First-principles data

Pt5Sn in P-3m1, #164 was studied in DFT (PBE), where its net moment per formula unit equals 0.00 μB.
Within DFT (r2SCAN), Ba2Mn5N5 in I4/m, #87 is found to have a net moment m per formula unit of 0.00 μB.
Within DFT (PBE), MnFeNi2P2 in Pmn21 (remark: another spin order may be lower) is found to have a magnetic moment of 3.17 μB/formula unit.
Within BLYP, Sr2GeCrO6 in P-3m1, #164 (remark: another spin order may be lower) is found to have a magnetic moment per formula unit of 2.0 μB.
Within DFT (r2SCAN), HfMn3Rh4 in P4/mmm, #123 is found to have a total magnetic moment of 13.62 μB/formula unit.
Be3ZrN3 in P-6m2, #187 was studied in DFT (r2SCAN), where its total magnetic moment equals 0.00 μB per formula unit.
Within PBEsol+U, HfVO4 in I41md, #109 is found to have a total spin moment of 1.00 μB per formula unit.
NaAuBr2 in R-3m, #166 was studied in DFT (PBE), where its total magnetic moment per formula unit equals 0.00 μB.
Within hybrid DFT (HSE06), sulvanite-type copper tantalum selenide in P-43m, #215 is found to have a magnetic moment of 0.00 μB per formula unit.
TaNb2N3 in P-6m2, #187 was studied in DFT (PBEsol), where its total spin moment equals 0.00 μB per formula unit.
Y3Rh2 in P4/mbm was studied in DFT (PBEsol), where its total magnetic moment equals 0.00 μB/formula unit.
Within r2SCAN+rVV10, barium squarate in I4/mcm, #140 is found to have a net magnetic moment of 0.00 μB per formula unit.
Within hybrid DFT (HSE06), CaHgO2 in R-3m is found to have a magnetic moment of 0.00 μB/formula unit.
Zr4TcB2As in Amm2 was studied in DFT (r2SCAN), where its net moment equals 0.00 μB/formula unit.
Within DFT (LDA), AgRh3Ni3Pt2 in Cm, #8 (remark: another spin order may be lower) is found to have a net magnetic moment of 3.44 μB per formula unit.
Cs2HgCdCl6 in Fm-3m, #225 was studied in r2SCAN+rVV10, where its magnetic moment per formula unit equals 0.00 μB.